Calculated properties

Crystal & Symmetry & System & Method & Remark & Formation energy [eV per atom] \\
\hline
ErZnIn & P6_3mc, no. 186 & - & r2SCAN & - & -0.57 \\
Zn2Cd3HgO6 & P1 & - & MACE-MPA-0+D3(BJ) (machine-learned potential) & - & -1.14 \\
PdCoIn4 & P4/mmm, no. 123 & - & WC & doubtful: it includes the strain energy of another functional's geometry & -0.11 \\
CoPt2Ni2 & R3m & - & r2SCAN & - & 0.01 \\
CaYS2 & P4/mmm, no. 123 & - & r2SCAN & - & -2.35 \\
PtCu5Zn6 & Immm, no. 71 & - & r2SCAN & - & -0.20 \\
Ag3Sn0.25Sb0.75 & Pmmn, no. 59 & random mixed crystal & r2SCAN & - & 0.04 \\
SrMgZnAuGa2 & C2/m, no. 12 & - & PBEsol & - & -0.46 \\
Rb5Pu3O12 & P-62m, no. 189 & - & r2SCAN+U & - & -2.40 \\
SrCu(SeO4)2 & P-1, no. 2 & - & r2SCAN+U & - & -1.31 \\
ScCr6Te8 & P-3m1, no. 164 & - & r2SCAN+rVV10 & - & -0.56 \\
NaNpPo2 & R-3m, no. 166 & - & r2SCAN+rVV10 & - & -1.06 \\